First-principles data

Formula & Symmetry & Case & Method & Result \\
\hline
monoclinic Cu$_{2}$GaAl$_{3}$P$_{2}$Se$_{4}$ & C2 & (101)-oriented surface & r2SCAN+rVV10 & E$_{surf}$ 0.8 J/m^2 \\
La3NiCu3 & Imm2 & - & r²SCAN & Fermi-level density of states 0.79 per eV per atom \\
orthorhombic Sr$_{2}$Pt$_{2}$Ag & Immm & - & r2SCAN with the coupling to phonons & electronic specific heat coefficient γ calculated with r2SCAN 4.51 mJ/(mol K²) \\
orthorhombic perovskite GdRuO$_{3}$ & - & 99Ru Mössbauer spectrum & r²SCAN & isomeric shift of ruthenium referred to Ru metal -0.59 mm/s; Ru quadrupole coupling constant -0.93 mm/s; V$_{zz}$ at the Ru nucleus -12.0 ×10²¹ V/m²; electric field gradient asymmetry η at the ruthenium nucleus 0.68 \\